DFT results

Task: estimate the DFT-HSE06 result for K2AlInSb2 in P2/m (2 + 2 superlattice).
Answer: mean distance from In to its 4 nearest neighbours 2.894 Å and mean distance from Al to its 4 nearest neighbours 2.793 Å